Computed values

Crystal  Symmetry  Theory  Remark  Result
YZr3Zn8  P3m1  DFT-r2SCAN  -  density of states at the Fermi level 0.51 per eV per atom
C6H4CoN4O2  P212121  r2SCAN+rVV10  -  energy separation to the next valence band of the same spin 0.03 eV
CrV4S8  P63/mmc  DFT-r2SCAN  -  number of 3d electrons per chromium atom in filled states 4.8; mean energy of the filled chromium 3d states measured from the valence band edge -3.02 eV; number of 3d electrons per vanadium atom in filled states 3.9; mean energy of the filled vanadium 3d states measured from the valence band edge -2.46 eV; number of 3p electrons per sulfur atom in filled states 4.5; mean energy of the filled sulfur 3p states measured from the valence band edge -3.91 eV
K2NaVF6  R-3m  r2SCAN+U and HSE06  has imaginary modes  high-frequency relative permittivity 2.04; refractive index 1.43; birefringence magnitude 0.003; R (below E_g) 0.031; electronic polarizability 8.76 Å³ per formula unit; highest infrared-active longitudinal optical mode frequency 606 cm-1
cubic CdSe (110) grown on wurtzite-derived Mg2PN3 (100)  -  r2SCAN+rVV10 with HSE06 band edges  -  VBO (CdSe relative to Mg2PN3) 0.00509 eV; CBO (CdSe relative to Mg2PN3) -3.75 eV
Ca3Ag2Ga9  Immm  DFT-r2SCAN  -  intraband plasma frequency 3.50 eV; root mean square (RMS) electron velocity on the Fermi surface 7.33 ×10⁵ m/s; ρ·λ 31.0 ×10⁻¹⁶ Ω m²; minimum plasma frequency 2.71 eV; max. plasma freq. 4.35 eV; ρ_0λ along the best axis 20.8 ×10⁻¹⁶ Ω m²
NaFeGaH6  P312  DFT-r2SCAN  -  ΔE(VB1–VB2) 0.01 eV
Hf2PdZn  P4/mmm  DFT-r2SCAN  -  Bader partial charge averaged over Hf sites 1.33 e; Bader partial charge averaged over Pd sites -1.61 e; Bader partial charge averaged over Zn sites -1.04 e
Sn3Ge4S3Se4  R3m  SevenNet-l3i5 (machine-learned potential)  without LO-TO splitting  highest phonon wavenumber at q = 0 (without LO–TO splitting) 259 cm-1
Ba2Y2O5  C2/m  DFT-r2SCAN  -  highest phonon frequency ω_max 572 cm-1; highest Γ-point LO phonon wavenumber 562 cm-1; average phonon frequency 254 cm-1; Debye temperature θ_D from the average phonon frequency 487 K; largest gap in the vibrational density of states (VDOS) 0 cm-1; zero-point energy (ZPE) 47.2 meV/atom
SrCaY4S8  R3m  r2SCAN+rVV10  -  1D u_rms(Sr) at 0 K 0.046 Å; 1D u_rms(Ca) at 0 K 0.054 Å; 1D u_rms(Y) at 0 K 0.042 Å; 1D u_rms(S) at 0 K 0.055 Å
Ag2Cu2TeO6  C2/m  DFT-r2SCAN  -  energy separation to the next valence band of the same spin 0.21 eV
SrGe3Si4  P-3m1  Meep, on r2SCAN  -  wire-grid extinction ratio (ER) at λ = 365 nm 58.8 dB; transmission of the wire grid at 365 nm 57 %
Zr2Ni2GaSb  I-42d  r2SCAN shifted to the HSE06 gap  -  zero-frequency electronic refractive index 4.51; high-frequency relative permittivity 20.3; optical constant n at 589 nm 4.61; birefringence in the long-wavelength limit 0.008; birefringence (λ = 589 nm) 0.423; direct absorption onset at α = 1 μm⁻¹ 0.84 eV
Zn2In2Sn  P2/m  DFT-r2SCAN  -  size of the In NMR quadrupolar coupling C_Q 19.6 MHz; highest In NQR frequency 3.25 MHz; electric field gradient (EFG) V_zz at tin nuclei -15.5 ×10²¹ V/m²; tin electric field gradient (EFG) asymmetry parameter 0.38
La7GeP5  Cmcm  r2SCAN+rVV10  -  electric field gradient (EFG) V_zz at germanium nuclei -6.31 ×10²¹ V/m²; germanium electric field gradient (EFG) asymmetry parameter 0.55; size of the Ge NMR quadrupolar coupling C_Q 29.9 MHz; highest Ge NQR frequency 4.86 MHz